Computed values

C22H16Ag4N14O12 (P-1) was studied in r2SCAN+rVV10, where its energy above hull equals 107 meV/atom, its cohesive energy equals 5.15 eV/atom and its density equals 2.74 g/cm³.
monoclinic Cl2 Mg1 O2 Pb2 (C2/m) was studied in r2SCAN+rVV10 shifted to the HSE06 gap, where its refractive index at 589 nm (nearly perpendicular to the ab plane) equals 2.11, its refractive index at 589 nm (at 7° from a) equals 2.15 and its refractive index at 589 nm (along b) equals 2.17.
tetragonal Bi1 La1 Zr1 (P4/nmm) was studied in HSE, where its density of states within about 0.4 eV of the Fermi level equals 0.720 states/eV per atom.
Within HSE, trigonal Hf6 N1 O1 (P-3) (+2% biaxial strain in the (0001) plane) is found to have a density of states within about 0.4 eV of the Fermi level of 0.376 states/eV per atom.
Within r²SCAN, tetragonal Nb5 O8 Sr1 (P4/m) is found to have a vibrational free energy (50 K) of 61 meV/atom, a vibrational free energy (100 K) of 60 meV/atom, a vibrational free energy (200 K) of 50 meV/atom, a vibrational free energy (298 K) of 33 meV/atom, a vibrational free energy (600 K) of -56 meV/atom and a vibrational free energy (1000 K) of -231 meV/atom.
trigonal S1 Zn1 (P3m1) (-0.5% biaxial strain in the (10-10) plane) was studied in PET-OMAD-S+D3(BJ) (machine-learned potential), where its lowest optical phonon at the zone centre (negative if imaginary) equals 32.47 cm⁻¹.
Within r2SCAN with HSE06 band edges, interstitial N in diamond cubic Si (Fd-3m) is found to have an emission width at 300 K (electron capture at charge +1) of 0.29 eV.
Within HSE, monoclinic Ge1 Pb1 Se8 Sn2 (P2/m) is found to have a density of states within about 0.4 eV of the Fermi level of 0.401 states/eV per atom.
NaBiHgF6 (P3) was studied in r²SCAN, where its electron mass (in the ab plane) equals 5.8 m_e and its electron mass (along c) equals 1.3 m_e.
Within r²SCAN, triclinic Nb5 Ta8 (P-1) is found to have a mean Bader charge (Ta) of -0.06 e and a mean Bader charge (Nb) of 0.09 e.
Within MS1, tetragonal Ba2 H5 Ir1 (I4mm) is found to have an electron effective mass of 1.02 electron masses.
rhombohedral Al4 As4 Cd1 S1 (R3m) (-0.5% biaxial strain in the (10-10) plane) was studied in GGA-PBEsol, where its lowest optical phonon at the zone centre (negative if imaginary) equals 39.01 cm⁻¹, its mean electronic relative permittivity equals 8.857 and its long-wavelength refractive index (mean over directions) equals 2.976.
monoclinic Ca4 Ga1 Rh1 (C2/c) was studied in r²SCAN, where its mean Bader charge (Ca) equals 1.20 e, its mean Bader charge (Rh) equals -2.16 e and its mean Bader charge (Ga) equals -2.65 e.
Within r²SCAN, orthorhombic Mg5 Rh6 Sn1 (Cmmm) is found to have a states at Fermi level with spin-orbit coupling of 0.35 per eV per atom.
Within GGA-PBEsol, rhombohedral Hf2 Pt1 V3 (R-3m) (-1.5% uniaxial strain along [0001]) is found to have a lowest optical phonon at the zone centre (negative if imaginary) of 116.8 cm⁻¹.
Within r²SCAN, PdPtSi (P4/nmm) is found to have a density of states within about 0.4 eV of the Fermi level of 0.207 states/eV per atom.